{"compound": "ZnMn3O2Cl4", "space_group": "C2", "method": "r²SCAN+U+rVV10", "density ρ [g/cm3]": 3.80}
{"compound": "Pb3Al2O5Cl2", "space_group": "I213", "method": "r²SCAN+rVV10", "density ρ [g/cm3]": 6.52, "energy relative to competing phases [meV/atom]": 86, "cohesive energy of the solid [eV per atom]": 4.95}
{"compound": "Pb2S6O6(SO4)", "space_group": "C2", "method": "GGA-PBE", "density ρ [g/cm3]": 3.53, "energy relative to competing phases [meV/atom]": 36, "cohesive energy of the solid [eV per atom]": 4.12}
{"compound": "NaReO4", "space_group": "F-43m", "method": "r2SCAN meta-GGA", "density ρ [g/cm3]": 2.32, "cohesive energy of the solid [eV per atom]": 5.25, "experiment": "NaReO4 (I41/a): density = 5.39 g/cm³ (298 K)"}
{"compound": "Dion–Jacobson phase CsSr2Nb3O10", "method": "r2SCAN meta-GGA", "density ρ [g/cm3]": 5.17, "energy relative to competing phases [meV/atom]": -13, "cohesive energy of the solid [eV per atom]": 6.32}
{"compound": "Er2NiBi2", "space_group": "R3m", "method": "r2SCAN meta-GGA", "density ρ [g/cm3]": 10.59, "energy relative to competing phases [meV/atom]": 30, "electronic DOS g(E_F) [per eV per atom]": 0.13}
{"compound": "Ba5Au6P6", "space_group": "P-31m", "method": "r2SCAN meta-GGA", "density ρ [g/cm3]": 7.49, "energy relative to competing phases [meV/atom]": 54, "cohesive energy of the solid [eV per atom]": 3.89, "electronic DOS g(E_F) [per eV per atom]": 0.17}
{"compound": "BaBi2Te2Se2", "space_group": "R-3m", "method": "rev-vdW-DF2", "density ρ [g/cm3]": 6.75}
{"compound": "ZrCoBN", "space_group": "P4/nmm", "method": "r2SCAN meta-GGA", "density ρ [g/cm3]": 7.20, "cohesive energy of the solid [eV per atom]": 6.42, "electronic DOS g(E_F) [per eV per atom]": 0.575}
{"compound": "PbBrCl", "space_group": "Pmn21", "method": "r2SCAN meta-GGA", "density ρ [g/cm3]": 5.60}
{"compound": "MgAl2H8", "space_group": "P1", "method": "r²SCAN+rVV10", "density ρ [g/cm3]": 1.31, "energy relative to competing phases [meV/atom]": 74, "cohesive energy of the solid [eV per atom]": 2.60, "experiment": "MgAl2H8 (P-3m1): density = 1.1 g/cm³"}
{"compound": "KPt4Ga8", "space_group": "I4/m", "method": "GGA-PBE", "density ρ [g/cm3]": 8.32, "cohesive energy of the solid [eV per atom]": 3.82, "electronic DOS g(E_F) [per eV per atom]": 0.34}
{"compound": "AgSnCl7", "space_group": "C2/m", "method": "r²SCAN+rVV10", "density ρ [g/cm3]": 3.44, "energy relative to competing phases [meV/atom]": 50, "cohesive energy of the solid [eV per atom]": 2.58}
{"compound": "NiCuSn2", "space_group": "Pmma", "method": "r2SCAN meta-GGA", "density ρ [g/cm3]": 8.42, "energy relative to competing phases [meV/atom]": 5, "cohesive energy of the solid [eV per atom]": 3.87, "electronic DOS g(E_F) [per eV per atom]": 0.42}
{"compound": "La6Ru3I2", "space_group": "P-3m1", "method": "r²SCAN+rVV10", "density ρ [g/cm3]": 6.83, "energy relative to competing phases [meV/atom]": 13, "cohesive energy of the solid [eV per atom]": 5.09, "electronic DOS g(E_F) [per eV per atom]": 0.55}
{"compound": "LaRhGe", "space_group": "P4/nmm", "method": "GGA-PBE", "density ρ [g/cm3]": 7.85, "energy relative to competing phases [meV/atom]": 37, "cohesive energy of the solid [eV per atom]": 5.43, "electronic DOS g(E_F) [per eV per atom]": 0.71}